DFT results

Pd5PbSi in R3m; SevenNet-l3i5 (machine-learned potential); conventional cell volume (hexagonal axes, Z = 3) 357.6 Å³; volume per atom 17.03 Å³
Mg2SiGeO6 in Cm; DFT-PBE; unit cell volume 199.2 Å³; number of formula units Z 2
In6As5Sb in P3m1; DFT-r2SCAN; conventional cell volume 355.4 Å³; number of formula units Z 1
La2Fe2Si2N in C2/m; DFT-r2SCAN; unit cell volume 254.5 Å³; number of atoms in the cell 14
CeInSb2 in C2221; r²SCAN+rVV10; unit-cell volume 456.8 Å³; number of formula units Z 4
Ga4As3Sb in Pmm2; DFT-PBEsol; unit cell volume 192.7 Å³; number of formula units Z 1
SmAl4C3N in P21/m; DFT-r2SCAN; cell volume V (18 atoms) 220.9 Å³
Ca3Y2UAs6 in C2/m; r²SCAN+rVV10; unit cell volume (24 atoms) 602.2 Å³
α-MoCl4 in C2/m; r²SCAN+U+rVV10; conventional cell volume (Z = 4) 493.6 Å³
Hf2TiRu3Fe3Pb3 in Imm2; DFT-PBEsol; unit cell volume (Z = 2) 375.0 Å³
Ti2Zr2GeSi in P4mm; MACE-MPA-0 (machine-learned potential); unit cell volume (6 atoms) 108.6 Å³
C15H15N3O5 in P-1; r²SCAN+rVV10; cell volume (Z = 2) 683.2 Å³
Li3TeF in Pm-3m; r²SCAN+rVV10; unit-cell volume 72.90 Å³; number of formula units Z 1; volume per atom 14.58 Å³
Sc6SnSe3S2 in C2/m; DFT-r2SCAN; volume of the unit cell (Z = 2) 488.9 Å³
Fe4Si3Ge in Im-3m; SCAN; unit-cell volume 167.0 Å³; number of atoms in the cell 16; volume per atom 10.44 Å³
SrSe2 in C2/c; PET-OMat-S (machine-learned potential); unit cell volume (12 atoms) 361.8 Å³; volume per atom 30.15 Å³